First-principles data

compound & symmetry & system & theory & remark & result \\
\hline
SC16 gallium arsenide & - & P substitutional on As (P_{As}), 1/16 substitution & r2SCAN meta-GGA & - & a-axis lattice constant 6.948 Å; mean dopant-site bond length (CN = 4) 2.410 Å; change in cell volume per atom -0.666 % \\
CuMgF5 & P21/c & - & r2SCAN meta-GGA & - & V/N 11 Å^3/atom \\
C₄H₉PO₄S & Pc & +3% [001] uniaxial strain & rVV10 & - & V/N 11 Å^3/atom \\
Ce₂Na₄Br₉ & P-3c1 & - & r²SCAN+U & - & V/N 33 Å^3/atom \\
ZnCd₂Se₃ & Imm2 & (0 1 0) surface plane, 12.6 Å thick film & r²SCAN+D3(BJ)-ATM & - & surface energy per unit area 0.5 J/m² \\
Ba3Si2B6O16 & P-1 & B and Si on each other's sites, charge: 0 & r2SCAN meta-GGA & - & ΔE for site exchange of a nearby atom pair 0.79 eV \\
AlIn₃Sb₄ & I-42m & Mg substitutional on In (Mg_{In}), 2a (0, 0, 0), allowed μi giving the lowest defect ΔHf & r²SCAN+rVV10 with HSE06 band edges & - & formation energy E_f of the defect with charge 0 for a Fermi level at the top of the valence band 0.64 eV; formation energy E_f of the defect with charge -1 for a Fermi level at the top of the valence band 0.65 eV \\
Pd₃Ta₂Se₈ & Pbam & W substitutional on Ta (W_{Ta}) & r²SCAN with HSE06 band edges & - & 0–0 transition energy for hole capture starting from charge state 0 0.99 eV; lattice relaxation energy for hole capture by the 0 charge state 0.04 eV; emission peak energy for radiative hole capture in charge state 0 0.94 eV; PL FWHM (300 K, hole capture, initial charge 0) 0.11 eV \\
Ga₂Ca & Imma & - & r2SCAN meta-GGA & - & imaginary part of the dielectric constant due to interband transitions at 3 eV 19; imaginary part of the dielectric constant due to interband transitions at 5 eV 4.7 \\
CdRuY₄ & F-43m & - & r2SCAN meta-GGA & - & number of electrons in occupied 4d states per Y atom 2.1; occupied Y 4d band centre relative to EF -1.40 eV; number of electrons in occupied 4d states per Ru atom 7.6; occupied Ru 4d band centre relative to EF -1.94 eV; number of electrons in occupied 4d states per Cd atom 9.9; occupied Cd 4d band centre relative to EF -8.76 eV \\
CdAu₂Sc & Fm-3m & fixed CeAu₂Cd cell & HSE06 hybrid DFT & - & computed electronic band gap 0.0 eV \\
C₆H₇N₂NaO₆ & P-1 & - & r²SCAN+rVV10 & - & electron effective mass for density of states calculations 8.9 m_e; Nc at 300 K 6.6e+20 per cm³; spacing of the two lowest CBs 0.19 eV; effective mass of holes 16 m_e; valence-band density-of-states effective mass 11 m_e; effective density of states for holes at T = 300 K 9.1e+20 per cm³ \\
SnRh₁₅Ti₄ & P4/mmm & - & r2SCAN meta-GGA & - & number of electrons in occupied 5p states per Sn atom 2.5; occupied Sn 5p band centre relative to EF -4.39 eV \\
MgRh3(SO4)6 & R3 & - & r2SCAN meta-GGA & - & avg. Bader vol. (Mg) 4.6 Å3; avg. Bader vol. (Rh) 11.6 Å3; avg. Bader vol. (S) 3.5 Å3; avg. Bader vol. (O) 14.5 Å3 \\
a-Mo₅₄B₄₀P₆ & - & - & r2SCAN meta-GGA & a learned potential made the glass; not converged & thermopower at 300 K -1.8 μV/K \\
MoCrV₄ & Cmmm & - & HISS & - & computed electronic band gap 0.0 eV \\